r2SCAN run on BaSrSn2O4 in #25 finished: directionally averaged hole effective mass (harmonic mean) = 1.574 m_0, ΔH_mix relative to SrSnO2 (Pmmn) and BaSnO2 (Pmmn) = 14.93 meV atom⁻¹
TASK run on Zn6Te5S in #8 finished: directionally averaged hole effective mass (harmonic mean) = 0.353 m_0
LAK run on Pb5GeO8 in #2, +2% isotropic strain within the (001) plane (remark: doubtful) finished: directionally averaged hole effective mass (harmonic mean) = 1.995 m_0
GLLB-SC run on Al4ZrGeS10 in #38, +0.5% isotropic strain within the (100) plane finished: directionally averaged hole effective mass (harmonic mean) = 0.585 m_0
r2SCAN run on TiSnS4 in #82 finished: directionally averaged hole effective mass (harmonic mean) = 0.942 m_0
HSE06 run on Ba3GeS5 in #215 finished: directionally averaged hole effective mass (harmonic mean) = 0.972 m_0
LDA run on half-Heusler HfCoBi in #216 (remark: doubtful) finished: directionally averaged hole effective mass (harmonic mean) = 0.411 m_0
rev-vdW-DF2 run on SnGeO3 in #148, uniaxial [11-20] strain of -1% finished: directionally averaged hole effective mass (harmonic mean) = 0.580 m_0, strain-induced change in total energy = 0.785 meV atom⁻¹, uniaxial stress (+ tensile, − compressive) = -1.578 GPa
r2SCAN run on MgHgSi2P4 in I-4 (remark: doubtful) finished: directionally averaged hole effective mass (harmonic mean) = 0.392 m_0
TASK run on ScBN2 in #160 (remark: doubtful) finished: directionally averaged hole effective mass (harmonic mean) = 0.692 m_0
r2SCAN run on AlGeTaO6 in P42nm finished: directionally averaged hole effective mass (harmonic mean) = 1.623 m_0, shear modulus (VRH average) = 140.3 GPa, modulus of elasticity (Hill average) = 353.7 GPa, second-order elastic constant C11 = 336.0 GPa, second-order elastic constant C12 = 199.6 GPa
GLLB-SC run on Zn2Cd4Te5Se in Cm finished: directionally averaged hole effective mass (harmonic mean) = 0.242 m_0